Simulation summary

1. intermetallic W₂Au₁₀Zn₃Pd (Amm2): PBEsol+DMFT electronic heat capacity coefficient γ 15.54 mJ/(mol K²)
2. TiGeO₄ (I-4m2): PET-OMAD-S (machine-learned potential) mean linear thermal expansion coefficient at 300 K 3.590 10⁻⁶/K, mean Grüneisen parameter at 300 K 0.745, heat capacity at constant pressure at 300 K 108.72 J/(mol K), entropy at 298.15 K 94.08 J/(mol K)
3. barium samarium sulfide BaSm₂S₄ (Pnma): r²SCAN+rVV10 vibrational entropy (50 K) 28.0 J/(mol K), vibrational entropy (100 K) 83.3 J/(mol K), vibrational entropy (200 K) 175.7 J/(mol K), vibrational entropy (298 K) 238.7 J/(mol K), vibrational entropy (600 K) 357.0 J/(mol K), vibrational entropy (1000 K) 445.2 J/(mol K)
4. intermetallic CaCu₈Zn₃ (P3m1): r²SCAN energy above hull 107 meV/atom, cohesive energy 3.16 eV/atom, states at Fermi level 0.32 per eV per atom, unenhanced Sommerfeld coefficient 9.0 mJ/(mol K²), density 7.49 g/cm³
5. rocksaline MgMoN₂, at 12 GPa: PBEsol lowest optical phonon at the zone centre (negative if imaginary) 133.9 cm⁻¹, mean linear thermal expansion coefficient at 300 K 4.349 10⁻⁶/K, thermal expansion coefficient across the c axis at 300 K 4.151 10⁻⁶/K, thermal expansion coefficient along the c axis at 300 K 4.743 10⁻⁶/K, mean Grüneisen parameter at 300 K 1.398, heat capacity at constant pressure at 300 K 65.04 J/(mol K)
6. intermetallic VRh₂Pt (Amm2): r²SCAN energy above hull 3 meV/atom, cohesive energy 5.77 eV/atom, states at Fermi level 0.76 per eV per atom, unenhanced Sommerfeld coefficient 7.12 mJ/(mol K²), density 13.6 g/cm³, formation energy with spin-orbit coupling -0.462 eV/atom
7. intermetallic Co₂Al₃ (I4/mmm): PBEsol+DMFT electronic heat capacity coefficient γ 19.010 mJ/(mol K²)
8. 2H-PbI2 (P-3m1): r²SCAN+rVV10 isochoric heat capacity (50 K) 55.2 J/(mol K), isochoric heat capacity (100 K) 68.7 J/(mol K), isochoric heat capacity (200 K) 73.2 J/(mol K), isochoric heat capacity (298 K) 74.1 J/(mol K), isochoric heat capacity (600 K) 74.7 J/(mol K), isochoric heat capacity (1000 K) 74.7 J/(mol K); vs measured: heat capacity 77.36 J/(mol K) (298 K)
9. lithium calcium copper telluride Li₃CaCuTe₃ (R3m): a learned potential, harmonic, on a structure that the potential relaxed and DFT didn't ratio of the lowest phonon gap's upper edge to its lower (1 if there is no gap) by a learned potential 1.24, zero-point energy by a learned potential 33.4 meV per atom, vibrational entropy at 298 K by a learned potential 277.6 J/(mol K)
10. ZrTi3N4 (I4/mmm): PBEsol+DMFT electronic heat capacity coefficient γ 9.608 mJ/(mol K²)
11. silver selenide Ag₃Se₂ (C2/m): r²SCAN energy above hull 54 meV/atom, cohesive energy 2.80 eV/atom, states at Fermi level 0.61 per eV per atom, unenhanced Sommerfeld coefficient 7.20 mJ/(mol K²), density 7.85 g/cm³
12. cesium tin oxide Cs₂Sn₂O₃ (Pnma): r²SCAN+rVV10 vibrational entropy (50 K) 50.4 J/(mol K), vibrational entropy (100 K) 109.9 J/(mol K), vibrational entropy (200 K) 193.9 J/(mol K), vibrational entropy (298 K) 252.0 J/(mol K), vibrational entropy (600 K) 364.7 J/(mol K), vibrational entropy (1000 K) 452.2 J/(mol K)
13. NbSnS2Se2 (C2/m): PBEsol+DMFT electronic heat capacity coefficient γ 7.860 mJ/(mol K²)
14. Ca3LaTe4 (I4/mmm): r²SCAN+rVV10 energy above hull 36 meV/atom, cohesive energy 4.48 eV/atom, states at Fermi level 0.29 per eV per atom, unenhanced Sommerfeld coefficient 5.44 mJ/(mol K²), density 4.94 g/cm³, formation energy with spin-orbit coupling -1.861 eV/atom
15. Mn3Al2Si3 (P-1): r²SCAN vibrational entropy (50 K) 6.4 J/(mol K), vibrational entropy (100 K) 36.8 J/(mol K), vibrational entropy (200 K) 113.6 J/(mol K), vibrational entropy (298 K) 176.8 J/(mol K), vibrational entropy (600 K) 305.6 J/(mol K), vibrational entropy (1000 K) 404.8 J/(mol K)
16. intermetallic WMo₁₄Cr (P4/mmm): r²SCAN energy above hull 39 meV/atom, cohesive energy 5.60 eV/atom, states at Fermi level 0.50 per eV per atom, unenhanced Sommerfeld coefficient 19.0 mJ/(mol K²), density 10.61 g/cm³, formation energy with spin-orbit coupling 0.039 eV/atom